DFT results

Compound; Symmetry; Method; Result
Pt₄Mg₄Y₃; Immm, #71; r²SCAN; "interband ε2 (3 eV) 7.9; interband ε2 (5 eV) 5.1"
Zn₅Zr₆Mg; Immm, #71; r²SCAN; "interband ε2 (0.5 eV) 60; interband ε2 (0.75 eV) 39; interband ε2 (1 eV) 29; interband ε2 (1.25 eV) 23; interband ε2 (1.5 eV) 23; interband ε2 (2 eV) 28"
BiPd₆Ce; P4/mmm, #123; r²SCAN; "interband ε2 (3 eV) 19; interband ε2 (5 eV) 9.1"
Pb₂In₃RhLa₃; P-62m, #189; r²SCAN; "interband ε2 (0.5 eV) 15; interband ε2 (0.75 eV) 21; interband ε2 (1 eV) 26; interband ε2 (1.25 eV) 32; interband ε2 (1.5 eV) 25; interband ε2 (2 eV) 20"
Sr2CaInO; P4/mmm; r²SCAN+rVV10; "interband ε2 (0.5 eV) 5.5; interband ε2 (0.75 eV) 3.3; interband ε2 (1 eV) 2.4; interband ε2 (1.25 eV) 3.8; interband ε2 (1.5 eV) 6.9; interband ε2 (2 eV) 8.8"
Ga₄MgLa₅; P4/mmm, #123; r²SCAN; "interband ε2 (3 eV) 9.7; interband ε2 (5 eV) 6.4"
Ga₃AuPd₄La₂; P-4m2, #115; r²SCAN; "interband ε2 (3 eV) 9.0; interband ε2 (5 eV) 6.1"
BiPtTi; R-3m, #166; r²SCAN+rVV10; "interband ε2 (0.5 eV) 12; interband ε2 (0.75 eV) 15; interband ε2 (1 eV) 18; interband ε2 (1.25 eV) 15; interband ε2 (1.5 eV) 17; interband ε2 (2 eV) 25"
Zn₈AuPt₃; I4/mmm, #139; r²SCAN; "interband ε2 (3 eV) 7.2; interband ε2 (5 eV) 4.1"
CdTi₂; I4/mmm, #139; r²SCAN; "interband ε2 (0.5 eV) 43; interband ε2 (0.75 eV) 48; interband ε2 (1 eV) 41; interband ε2 (1.25 eV) 39; interband ε2 (1.5 eV) 36; interband ε2 (2 eV) 23"
Rh2CuAl; Fm-3m; r²SCAN; "interband ε2 (3 eV) 13; interband ε2 (5 eV) 5.1"
Sn₂RhSr₂; C2/m, #12; r²SCAN; "interband ε2 (3 eV) 6.8; interband ε2 (5 eV) 5.1"
Cu₄HfSc₂Ge₄; Immm, #71; r²SCAN; "interband ε2 (0.5 eV) 33; interband ε2 (0.75 eV) 27; interband ε2 (1 eV) 26; interband ε2 (1.25 eV) 21; interband ε2 (1.5 eV) 20; interband ε2 (2 eV) 20"
Al₂ZnRh₄Fe; P4/mmm, #123; r²SCAN; "interband ε2 (3 eV) 18; interband ε2 (5 eV) 5.2"
IrPt₂S₆; C2/m, #12; r²SCAN+rVV10; "interband ε2 (3 eV) 13; interband ε2 (5 eV) 4.4"
Pb₃InZr₅; P6₃/mcm, #193; r²SCAN; "interband ε2 (0.5 eV) 53; interband ε2 (0.75 eV) 31; interband ε2 (1 eV) 24; interband ε2 (1.25 eV) 19; interband ε2 (1.5 eV) 22; interband ε2 (2 eV) 19"
Ru₆TiSi₅; Cmmm, #65; r²SCAN; "interband ε2 (0.5 eV) 34; interband ε2 (0.75 eV) 17; interband ε2 (1 eV) 17; interband ε2 (1.25 eV) 16; interband ε2 (1.5 eV) 14; interband ε2 (2 eV) 13"
Hf2As2TeS; Imm2; r²SCAN; "interband ε2 (0.5 eV) 44; interband ε2 (0.75 eV) 24; interband ε2 (1 eV) 18; interband ε2 (1.25 eV) 16; interband ε2 (1.5 eV) 26; interband ε2 (2 eV) 13"
MgHfPdAg; F-43m; r²SCAN; "interband ε2 (0.5 eV) 115; interband ε2 (0.75 eV) 41; interband ε2 (1 eV) 19; interband ε2 (1.25 eV) 12; interband ε2 (1.5 eV) 8.9; interband ε2 (2 eV) 7.7"
Y2RuGa3; R-3m; r²SCAN; "interband ε2 (3 eV) 14; interband ε2 (5 eV) 9.7"
Rh₂MoB₄; Immm, #71; r²SCAN; "interband ε2 (0.5 eV) 26; interband ε2 (0.75 eV) 28; interband ε2 (1 eV) 30; interband ε2 (1.25 eV) 28; interband ε2 (1.5 eV) 31; interband ε2 (2 eV) 26"
Mg₂YLa; Fm-3m, #225; r²SCAN; "interband ε2 (3 eV) 11; interband ε2 (5 eV) 3.6"
PtPd₂La; P4/mmm, #123; r²SCAN; "interband ε2 (3 eV) 17; interband ε2 (5 eV) 13"
Zn₈Cu₄Zr; I4/mmm, #139; r²SCAN; "interband ε2 (0.5 eV) 151; interband ε2 (0.75 eV) 73; interband ε2 (1 eV) 41; interband ε2 (1.25 eV) 34; interband ε2 (1.5 eV) 25; interband ε2 (2 eV) 14"
TaCaB₄; P6/mmm, #191; r²SCAN; "interband ε2 (0.5 eV) 3.6; interband ε2 (0.75 eV) 5.8; interband ε2 (1 eV) 12; interband ε2 (1.25 eV) 17; interband ε2 (1.5 eV) 20; interband ε2 (2 eV) 19"
Dy3Zn11; Immm; r²SCAN; "interband ε2 (3 eV) 13; interband ε2 (5 eV) 8.6"
ZnPdNiZr; F-43m, #216; r²SCAN; "interband ε2 (3 eV) 12; interband ε2 (5 eV) 7.9"
NiNbAs₂; Pnma, #62; r²SCAN; "interband ε2 (3 eV) 16; interband ε2 (5 eV) 14"
Co₂SbTe₂; P6₃/mmc, #194; r²SCAN+rVV10; "interband ε2 (3 eV) 13; interband ε2 (5 eV) 8.8"
YFeC; Imma; r²SCAN; "interband ε2 (0.5 eV) 28; interband ε2 (0.75 eV) 26; interband ε2 (1 eV) 24; interband ε2 (1.25 eV) 21; interband ε2 (1.5 eV) 21; interband ε2 (2 eV) 13"
Al₂Cu₄Sr₃; C2/m, #12; r²SCAN; "interband ε2 (0.5 eV) 78; interband ε2 (0.75 eV) 46; interband ε2 (1 eV) 33; interband ε2 (1.25 eV) 27; interband ε2 (1.5 eV) 19; interband ε2 (2 eV) 10"
RuScGe; P-62m, #189; r²SCAN; "interband ε2 (0.5 eV) 3.7; interband ε2 (0.75 eV) 17; interband ε2 (1 eV) 23; interband ε2 (1.25 eV) 19; interband ε2 (1.5 eV) 24; interband ε2 (2 eV) 20"